lithium rhodium hydride (Li3RhH4) [Cmcm] / r²SCAN / QTAIM atomic charge q(H): -0.52 e
sodium palladium hydride (NaPdH3) [Pm-3m] / r²SCAN / QTAIM atomic charge q(H): -0.27 e
calcium iridium hydride (Ca2IrH5) [P4/nmm] / r²SCAN / QTAIM atomic charge q(H): -0.44 e
lithium nickel hydride (LiNiH3) [Pm-3m] / r²SCAN / QTAIM atomic charge q(H): -0.38 e